Simulation summary

EAM (force field) predicts that WPt5 (space group P-62m) has a cell volume (Z = 1) of 94.14 Å³.